Simulation summary

TlV(SO₄)₂ [R3̄, #148] was studied in r2SCAN with spin–orbit coupling, where its mL(V) with spins along the c direction equals -0.028 μB and its orbital moment of V for a-axis magnetisation equals -0.035 μB. Within r2SCAN with spin–orbit coupling, VFeCo [I4mm] is found to have a mL(V) with spins along the c direction of -0.017 μB, a mL(Co) with spins along the c direction of 0.058 μB, an orbital moment of V for a-axis magnetisation of -0.023 μB and an orbital moment of Co for a-axis magnetisation of 0.059 μB. CoNi₂Zn₄ [I4/mmm, #139] was studied in r2SCAN with spin–orbit coupling, where its Co orbital magnetic moment (spin quantization axis along [1 1̄ 0]) equals 0.047 μB. Within r2SCAN with spin–orbit coupling, L12 TiCo₃ [Pm3̄m, #221] is found to have an orbital moment of Ti for a-axis magnetisation of -0.013 μB and an orbital moment of Co for a-axis magnetisation of 0.056 μB. Within r2SCAN with spin–orbit coupling, Nb₃Mn₂Fe [P4/mmm, #123] is found to have a mL(Fe) with spins along the c direction of 0.033 μB. Within r2SCAN with spin–orbit coupling, CuPd3O6 [P1] is found to have an orbital moment per Cu atom for M ∥ [1 0.80 −0.73] of 0.020 μB and an orbital moment per Cu atom for M ∥ [0.34 0.01 1] of 0.026 μB. TaFe₄Pt [F4̄3m, #216] was studied in r2SCAN with spin–orbit coupling, where its orbital moment of Ta for a-axis magnetisation equals -0.065 μB, its orbital moment of Fe for a-axis magnetisation equals 0.069 μB and its orbital moment of Pt for a-axis magnetisation equals 0.087 μB. AlCr₂S₄ [Fd3̄m, #227] was studied in r2SCAN with spin–orbit coupling, where its orbital moment of Cr for a-axis magnetisation equals -0.019 μB. Within r2SCAN with spin–orbit coupling, LaCo₃ [Pmmn, #59] is found to have a m_orb(La) for M ∥ b of 0.000 μB. VPt₉Sn₂ [P4/mmm, #123] was studied in r2SCAN with spin–orbit coupling, where its mL(V) with spins along the c direction equals 0.047 μB and its orbital moment of V for a-axis magnetisation equals 0.056 μB. MnCrAsO₆ [P4₂nm, #102] was studied in r2SCAN with spin–orbit coupling, where its mL(Cr) with spins along the c direction equals -0.026 μB and its orbital moment of Cr for a-axis magnetisation equals -0.025 μB. Mn₂CoZn [P4mm, #99] was studied in r2SCAN with spin–orbit coupling, where its mL(Co) with spins along the c direction equals 0.047 μB and its orbital moment of Co for a-axis magnetisation equals 0.053 μB. Hf₃Zr₃CrBi₂ [P6̄2m, #189] was studied in r2SCAN with spin–orbit coupling, where its mL(Cr) with spins along the c direction equals -0.069 μB and its orbital moment of Cr for a-axis magnetisation equals -0.096 μB. CuC₆O₄N₈H₄ [P1̄, #2] was studied in r2SCAN with spin–orbit coupling, where its orbital moment per Cu atom for M ∥ [0.01 1 0.02] equals 0.021 μB and its orbital moment per Cu atom for M ∥ [−0.47 0.23 1] equals 0.027 μB. Within r2SCAN with spin–orbit coupling, CdTcCl₆ [P3̄1m, #162] is found to have an orbital moment per Cl atom for M ∥ [0 0.01 1] of 0.003 μB and an orbital moment per Cl atom for M ∥ [0 1 −0.01] of 0.002 μB. Within r2SCAN with spin–orbit coupling, Co₂Rh₉Ir [P4/mmm, #123] is found to have a mL(Co) with spins along the c direction of 0.067 μB and an orbital moment of Co for a-axis magnetisation of 0.076 μB.